Mobile electrons in Zn2Sn2AsP3 [C2] was studied in HSE06+SOC, where its maximum S²σ/τ at 300 K equals 15 ×10¹⁰ W/(m K² s), its maximum S²σ/τ at 600 K equals 56 ×10¹⁰ W/(m K² s) and its maximum S²σ/τ at 900 K equals 100 ×10¹⁰ W/(m K² s).
Within r²SCAN+SOC, holes in Y3NbO7 [C2221] is found to have a maximum PF/τ at 300 K with a Seebeck coefficient of at least 100 μV/K in magnitude of 6.5 ×10¹⁰ W/(m K² s).
Within HSE06, valence-band holes in A-type dysprosium sesquioxide is found to have a maximum PF/τ at 300 K with a Seebeck coefficient of at least 100 μV/K in magnitude of 12 ×10¹⁰ W/(m K² s).
Within r²SCAN+SOC, mobile electrons in InSiP3 [Pnma] (remark: The undoped crystal's own electrons and holes change the coefficient by 10 μV/K or more up to 10¹⁸ per cm³ at 300 K, up to 10¹⁹ at 600 K and up to 10²⁰ at 900 K, and the second set's often at heavier doping and lower temperature too. Those values hang on the gap, and on giving electrons and holes the same relaxation time. r2SCAN usually makes a gap too narrow. HSE06 gives these bands a gap of 0.50 eV) is found to have a maximum S²σ/τ at 300 K of 10 ×10¹⁰ W/(m K² s), a maximum S²σ/τ at 600 K of 31 ×10¹⁰ W/(m K² s) and a maximum S²σ/τ at 900 K of 50 ×10¹⁰ W/(m K² s).
Within HSE06+SOC, holes in Ba2MgSi2O7 [P-421m] (remark: The holes are so heavy that they may hop rather than move in bands, which the calculation assumes) is found to have a maximum S²σ/τ at 300 K of 9.1 ×10¹⁰ W/(m K² s) and a maximum S²σ/τ at 600 K of 10 ×10¹⁰ W/(m K² s).
Within HSE06+SOC, mobile electrons in CdZnGe2P4 [I-4] is found to have a maximum PF/τ at 300 K with a Seebeck coefficient of at least 100 μV/K in magnitude of 6.1 ×10¹⁰ W/(m K² s) and a maximum PF/τ at 600 K with a Seebeck coefficient of at least 100 μV/K in magnitude of 53 ×10¹⁰ W/(m K² s).
Holes in SrSeO4 [P21/c] was studied in HSE06+SOC (remark: The holes are so heavy that they may hop rather than move in bands, which the calculation assumes), where its maximum S²σ/τ at 300 K equals 7.8 ×10¹⁰ W/(m K² s), its maximum S²σ/τ at 600 K equals 8.8 ×10¹⁰ W/(m K² s) and its maximum S²σ/τ at 900 K equals 8.8 ×10¹⁰ W/(m K² s).
Within r²SCAN+SOC, valence-band holes in CaAuBi [F-43m] (remark: The undoped crystal's own electrons and holes change the coefficient by 10 μV/K or more up to 10²⁰ per cm³ at 300 K, up to 10²⁰ at 600 K and up to 10²⁰ at 900 K, and the second set's often at heavier doping and lower temperature too. Those values, of which some even have their sign reversed, hang on the overlap, and on giving electrons and holes the same relaxation time. r2SCAN can close a real gap. HSE06 gives these bands no gap) is found to have a maximum S²σ/τ at 300 K of 0.98 ×10¹⁰ W/(m K² s), a maximum S²σ/τ at 600 K of 3.7 ×10¹⁰ W/(m K² s) and a maximum S²σ/τ at 900 K of 6.3 ×10¹⁰ W/(m K² s).
Within HSE06+SOC, valence-band holes in high-pressure orthorhombic iron tetraphosphide is found to have a maximum S²σ/τ at 300 K of 12 ×10¹⁰ W/(m K² s), a maximum S²σ/τ at 600 K of 33 ×10¹⁰ W/(m K² s) and a maximum S²σ/τ at 900 K of 52 ×10¹⁰ W/(m K² s).
Holes in GaAlO2 [R-3m] was studied in r²SCAN+SOC (remark: The undoped crystal's own electrons and holes change the coefficient by 10 μV/K or more up to 10¹⁹ per cm³ at 300 K, up to 10²⁰ at 600 K and up to 10²⁰ at 900 K, and the second set's often at heavier doping and lower temperature too. Those values hang on the overlap, and on giving electrons and holes the same relaxation time. r2SCAN can close a real gap. HSE06 gives these bands a gap of 0.08 eV), where its maximum S²σ/τ at 300 K equals 9.3 ×10¹⁰ W/(m K² s), its maximum S²σ/τ at 600 K equals 14 ×10¹⁰ W/(m K² s) and its maximum S²σ/τ at 900 K equals 16 ×10¹⁰ W/(m K² s).
Within HSE06+SOC, valence-band holes in fibrous red phosphorus (P) is found to have a maximum S²σ/τ at 300 K of 9.6 ×10¹⁰ W/(m K² s), a maximum S²σ/τ at 600 K of 18 ×10¹⁰ W/(m K² s) and a maximum S²σ/τ at 900 K of 22 ×10¹⁰ W/(m K² s).
Holes in AgBiMo2O8 [I-4m2] was studied in HSE06+SOC, where its maximum S²σ/τ at 300 K equals 8.3 ×10¹⁰ W/(m K² s), its maximum S²σ/τ at 600 K equals 9.6 ×10¹⁰ W/(m K² s) and its maximum S²σ/τ at 900 K equals 8.2 ×10¹⁰ W/(m K² s).
Valence-band holes in Ba2PdO3 [Immm] was studied in HSE06+SOC, where its maximum S²σ/τ at 300 K equals 8.7 ×10¹⁰ W/(m K² s), its maximum S²σ/τ at 600 K equals 17 ×10¹⁰ W/(m K² s) and its maximum S²σ/τ at 900 K equals 34 ×10¹⁰ W/(m K² s).
Valence-band holes in lead(II) zirconate (PbZrO3) [R-3] was studied in r²SCAN+SOC, where its maximum S²σ/τ at 300 K equals 6.3 ×10¹⁰ W/(m K² s), its maximum S²σ/τ at 600 K equals 16 ×10¹⁰ W/(m K² s) and its maximum S²σ/τ at 900 K equals 24 ×10¹⁰ W/(m K² s).
Within HSE06+SOC, valence-band holes in Ba3Te2Se [Immm] is found to have a maximum S²σ/τ at 300 K of 7.3 ×10¹⁰ W/(m K² s), a maximum S²σ/τ at 600 K of 23 ×10¹⁰ W/(m K² s) and a maximum S²σ/τ at 900 K of 38 ×10¹⁰ W/(m K² s).
Within r²SCAN+SOC, valence-band holes in YCd4O(BO3)3 [Cm] is found to have a maximum S²σ/τ at 300 K of 7.9 ×10¹⁰ W/(m K² s), a maximum S²σ/τ at 600 K of 12 ×10¹⁰ W/(m K² s) and a maximum S²σ/τ at 900 K of 14 ×10¹⁰ W/(m K² s).
Mobile electrons in Sr2Ca(AsO4)2 [R-3m] was studied in r²SCAN+SOC, where its maximum S²σ/τ at 300 K equals 2.7 ×10¹⁰ W/(m K² s), its maximum S²σ/τ at 600 K equals 7.4 ×10¹⁰ W/(m K² s) and its maximum S²σ/τ at 900 K equals 13 ×10¹⁰ W/(m K² s).
Within HSE06+SOC, holes in Cu2MgSnSe4 [I-4] is found to have a maximum PF/τ at 300 K with a Seebeck coefficient of at least 100 μV/K in magnitude of 9.3 ×10¹⁰ W/(m K² s).
Holes in Al2Se3 [Cc] was studied in HSE06+SOC, where its maximum S²σ/τ at 300 K equals 11 ×10¹⁰ W/(m K² s), its maximum S²σ/τ at 600 K equals 23 ×10¹⁰ W/(m K² s) and its maximum S²σ/τ at 900 K equals 30 ×10¹⁰ W/(m K² s).
Within r²SCAN+SOC, valence-band holes in PZT 75/25 (Pb4Zr3TiO12) [Cm] is found to have a maximum S²σ/τ at 300 K of 13 ×10¹⁰ W/(m K² s), a maximum S²σ/τ at 600 K of 34 ×10¹⁰ W/(m K² s) and a maximum S²σ/τ at 900 K of 50 ×10¹⁰ W/(m K² s).
Within HSE06+SOC, valence-band holes in lithium ditungstate (Li2W2O7) [P-1] (remark: The holes are so heavy that they may hop rather than move in bands, which the calculation assumes) is found to have a maximum S²σ/τ at 300 K of 8.2 ×10¹⁰ W/(m K² s), a maximum S²σ/τ at 600 K of 9.2 ×10¹⁰ W/(m K² s) and a maximum S²σ/τ at 900 K of 9.5 ×10¹⁰ W/(m K² s).
Valence-band holes in GaAl3N4 [Cm] was studied in r²SCAN+SOC, where its maximum PF/τ at 300 K with a Seebeck coefficient of at least 100 μV/K in magnitude equals 13 ×10¹⁰ W/(m K² s).
Electrons in Rb2LiPO4 [Cmc21] was studied in r²SCAN+SOC, where its maximum S²σ/τ at 300 K equals 2.9 ×10¹⁰ W/(m K² s), its maximum S²σ/τ at 600 K equals 7.9 ×10¹⁰ W/(m K² s) and its maximum S²σ/τ at 900 K equals 14 ×10¹⁰ W/(m K² s).
Valence-band holes in langasite-type La3Ga5HfO14 was studied in HSE06+SOC, where its maximum S²σ/τ at 300 K equals 15 ×10¹⁰ W/(m K² s), its maximum S²σ/τ at 600 K equals 17 ×10¹⁰ W/(m K² s) and its maximum S²σ/τ at 900 K equals 16 ×10¹⁰ W/(m K² s).
Holes in Ca4In2N [I41/amd] was studied in HSE06+SOC, where its maximum S²σ/τ at 300 K equals 1.6 ×10¹⁰ W/(m K² s), its maximum S²σ/τ at 600 K equals 3.9 ×10¹⁰ W/(m K² s) and its maximum S²σ/τ at 900 K equals 7.2 ×10¹⁰ W/(m K² s).
Within r²SCAN+SOC, valence-band holes in Ge2TeSe [R3m] (remark: The undoped crystal's own electrons and holes change the coefficient by 10 μV/K or more up to 10¹⁸ per cm³ at 300 K, up to 10¹⁹ at 600 K and up to 10²⁰ at 900 K, and the second set's often at heavier doping and lower temperature too. Those values, of which some even have their sign reversed, hang on the gap, and on giving electrons and holes the same relaxation time. r2SCAN usually makes a gap too narrow. HSE06 gives these bands a gap of 0.30 eV) is found to have a maximum S²σ/τ at 300 K of 5.8 ×10¹⁰ W/(m K² s), a maximum S²σ/τ at 600 K of 14 ×10¹⁰ W/(m K² s) and a maximum S²σ/τ at 900 K of 25 ×10¹⁰ W/(m K² s).
Electrons in Ba3Zr2O7 [I4/mmm] was studied in HSE06+SOC, where its maximum S²σ/τ at 300 K equals 5.5 ×10¹⁰ W/(m K² s), its maximum S²σ/τ at 600 K equals 15 ×10¹⁰ W/(m K² s) and its maximum S²σ/τ at 900 K equals 33 ×10¹⁰ W/(m K² s).
Within r²SCAN+SOC, valence-band holes in ZnHfF6 [Fm-3m] is found to have a maximum S²σ/τ at 300 K of 47 ×10¹⁰ W/(m K² s), a maximum S²σ/τ at 600 K of 77 ×10¹⁰ W/(m K² s) and a maximum S²σ/τ at 900 K of 89 ×10¹⁰ W/(m K² s).
Mobile electrons in CsHS2O7 [P-1] was studied in r²SCAN+SOC, where its maximum S²σ/τ at 300 K equals 3.2 ×10¹⁰ W/(m K² s), its maximum S²σ/τ at 600 K equals 8.7 ×10¹⁰ W/(m K² s) and its maximum S²σ/τ at 900 K equals 15 ×10¹⁰ W/(m K² s).
Within HSE06+SOC, valence-band holes in aluminium tetraoxycarbide (Al4CO4) [Cmc2_1] (remark: The holes are so heavy that they may hop rather than move in bands, which the calculation assumes) is found to have a maximum S²σ/τ at 300 K of 14 ×10¹⁰ W/(m K² s), a maximum S²σ/τ at 600 K of 13 ×10¹⁰ W/(m K² s) and a maximum S²σ/τ at 900 K of 13 ×10¹⁰ W/(m K² s).
Holes in TlVO2(SO4)·3H2O [P21] was studied in r²SCAN+SOC (remark: The holes are so heavy that they may hop rather than move in bands, which the calculation assumes), where its maximum S²σ/τ at 300 K equals 7.7 ×10¹⁰ W/(m K² s), its maximum S²σ/τ at 600 K equals 6.5 ×10¹⁰ W/(m K² s) and its maximum S²σ/τ at 900 K equals 5.0 ×10¹⁰ W/(m K² s).
Electrons in Hg2Ge2As3P [C2] was studied in HSE06+SOC, where its maximum S²σ/τ at 300 K equals 0.71 ×10¹⁰ W/(m K² s), its maximum S²σ/τ at 600 K equals 1.5 ×10¹⁰ W/(m K² s) and its maximum S²σ/τ at 900 K equals 3.5 ×10¹⁰ W/(m K² s).